Calculated properties

CsSrBr3 (cesium strontium bromide) (Pnma, no. 62) was studied in r2SCAN+rVV10, where its ΔEf equals -2.28 eV atom⁻¹.

Al1 Ni4 Pd2 Ti5 (Imm2, no. 44) was studied in DFT-LDA, where its magnetization M equals 0.00 μ_B/atom.

A (110)-oriented surface of Ca2 F2 O2 (C2/m, no. 12) (outermost layer F, subsurface Ca) was studied in r²SCAN, where its computed surface electronic gap equals 3.86 eV.

La1 Li3 Se3 (R-3, no. 148) was studied in r²SCAN, where its me* (DOS) equals 4.5 m₀, its conduction band effective density of states Nc at room temperature equals 2.4e+20 cm^-3, its energy of the next conduction band above the lowest one equals 0.10 eV, its effective mass (holes) equals 1.5 m₀, its effective hole mass for density of states calculations equals 2.3 m₀ and its Nv at room temperature equals 8.7e+19 cm^-3.